Computed values

Compound	Symmetry	lab value	Method	Result
inverse trirutile Cr2WO6	P42/mnm, #136	density = 6680 kg/m³	DFT (r2SCAN)	density ρ 6.85 g/cm³; formation energy ΔE_cp relative to the most competing phases -14 meV/atom; cohesive energy (E_coh) 5.95 eV atom⁻¹
rhombohedral CaSi(BO3)2	R-3, #148	-	HSE06, of the electrons alone, at long wavelengths	birefringence 0.090; real part of the refractive index 1.699
tetragonal lanthanum oxybromide (LaOBr)	P4/nmm, #129	-	DFT-PBEsol	optical permittivity ε_opt 4.91; lowest optical phonon frequency ω_opt(Γ) 92 cm^-1; highest Γ-point phonon frequency including LO–TO splitting 520 cm^-1; average frequency ω_avg of the polar lattice vibrations 124 cm^-1
rhombohedral Cs2Sn2O3	R-3m, #166	-	r²SCAN, averaged at 300 K	average hole effective mass 0.31 m_0